Computed values

Crystal  Space group  Method  Result
La2Rh9B6  No. 191  DFT (r2SCAN)  main component V_zz of the EFG tensor at La 19.9 ×10²¹ V/m²; η_Q(La) 0.00; size of the La NMR quadrupolar coupling C_Q 98.9 MHz; highest nuclear quadrupole resonance frequency of lanthanum 21.2 MHz
HfNbMo  No. 74  DFT (r2SCAN)  main component V_zz of the EFG tensor at Hf 1.14 ×10²¹ V/m²; η_Q(Hf) 0.01; size of the Hf NMR quadrupolar coupling C_Q 92.9 MHz; highest nuclear quadrupole resonance frequency of hafnium 19.9 MHz; main component V_zz of the EFG tensor at Nb 2.87 ×10²¹ V/m²; η_Q(Nb) 0.20
Fr3As2Br9  No. 164  r2SCAN+rVV10  main component V_zz of the EFG tensor at As -3.17 ×10²¹ V/m²; η_Q(As) 0.00; size of the As NMR quadrupolar coupling C_Q 23.8 MHz; highest nuclear quadrupole resonance frequency of arsenic 11.9 MHz
HgIn2S4  No. 227  DFT (r2SCAN)  main component V_zz of the EFG tensor at Hg 0.00 ×10²¹ V/m²; main component V_zz of the EFG tensor at In -2.07 ×10²¹ V/m²; η_Q(In) 0.00; size of the In NMR quadrupolar coupling C_Q 38.6 MHz; highest nuclear quadrupole resonance frequency of indium 6.43 MHz; main component V_zz of the EFG tensor at S 4.63 ×10²¹ V/m²